Calculated properties

Pd₃Ni₃GeSi₂ in P-6 | SevenNet-0 (machine-learned potential) | volume of the unit cell 117.7 Å³ | number of formula units Z 1
L21 ZrCu₂In | DFT-PBEsol | volume of the unit cell 255.6 Å³ | number of formula units Z 4
Cs2MgCdAsP in I212121 | DFT-HSE06 | volume of the unit cell 743.4 Å³ | number of formula units Z 4
half-Heusler TiNiSn in F-43m | DFT-r2SCAN | volume of the unit cell (12 atoms) 205.9 Å³
beta-WSi₂ | DFT-PBEsol | volume of the unit cell (Z = 3) 119.7 Å³ | volume per atom 13.30 Å³
MgAg2MoSe4 in I-4 | PET-OMat-S (machine-learned potential) (remark: not the ground state) | volume of the unit cell 430.1 Å³ | number of formula units Z 2
KTaSe₃ in Pna2₁ | DFT-r2SCAN | volume of the unit cell (20 atoms) 569.4 Å³
RuBrCl₆ in C2/c | r2SCAN+rVV10 | volume of the unit cell (32 atoms) 883.5 Å³
Hf3TaO in Pm-3m | SOGGA | volume of the unit cell (5 atoms) 84.31 Å³
Hf2CSb in P63/mmc | DFT-r2SCAN | volume of the unit cell (8 atoms) 138.6 Å³
AgCu₃O₂ in R-3m | DFT-r2SCAN | volume of the unit cell (hexagonal axes, Z = 3) 254.2 Å³
KMnCl3 in Pnma | DFT-PBE | volume of the unit cell 500.0 Å³ | number of atoms in the cell 20 | volume per atom 25.00 Å³
Sr₂ZrPbO₆ in P4/mmm | MACE-MPA-0 (machine-learned potential) | volume of the unit cell (10 atoms) 152.5 Å³
CaPt₃P in P4/nmm | DFT-PBEsol | volume of the unit cell (10 atoms) 172.7 Å³
Cr2AlC in R3m | r2SCAN+rVV10 | volume of the unit cell (hexagonal axes, 12 atoms) 130.2 Å³ | volume per atom 10.85 Å³
Li₂CaBr₄ in C2/m | PET-OMat-S (machine-learned potential) | volume of the unit cell 422.0 Å³ | number of formula units Z 2
Ta2Si3C5 in R3m | DFT-PBEsol | volume of the unit cell (hexagonal axes) 364.2 Å³ | number of atoms in the cell 30 | volume per atom 12.14 Å³
MgMn₄Ga₃ in R-3m | PET-OMat-S (machine-learned potential) | volume of the unit cell (hexagonal axes, 24 atoms) 337.2 Å³
Cs2AuF4 in I4/mmm | PET-MAD-S 1.6 (machine-learned potential) | volume of the unit cell (Z = 2) 306.2 Å³ | volume per atom 21.87 Å³
LaGa₆ in Pm-3m | MACE-MPA-0 (machine-learned potential) | volume of the unit cell 206.8 Å³ | number of atoms in the cell 7
RuIrAu₂ in I-4m2 | OFR2 | volume of the unit cell (Z = 2) 122.4 Å³
BaGa2Te4 in Cccm | DFT-r2SCAN | volume of the unit cell (Z = 4) 1009 Å³
Cu₂GaBTe₄ in I-4 | r2SCAN+D4 | volume of the unit cell 385.8 Å³ | number of atoms in the cell 16 | volume per atom 24.11 Å³
orthorhombic MnCoGe | PET-OMat-S (machine-learned potential) | volume of the unit cell 155.2 Å³ | number of formula units Z 4